Computed values

According to r2SCAN, with independent particles, HfCr2 [P63/mmc] (gap: HSE06, wavelength: 365, period: 100, width: 30, height: 150) has a real part of the film's complex refractive index at 365 nm of 2.65 and an Im(ñ) of the film at 365 nm of 3.45.